First-principles data

## Ga<sub>2</sub>Se<sub>2</sub>S [Cc]
r²SCAN results
unit cell volume: 479.6 Å³
number of formula units Z: 4

## CdHg4SeSTe3 [Pm]
Stillinger-Weber (force field) results
unit cell volume: 614.3 Å³
number of formula units Z: 2

## RuSbTe4 [P2/m]
r²SCAN+rVV10 results
unit cell volume (78 atoms): 2138 Å³
volume per atom: 27.41 Å³

## BaPb<sub>3</sub>S<sub>4</sub> [P4/mmm]
HSE06 results
unit cell volume (Z = 1): 225.6 Å³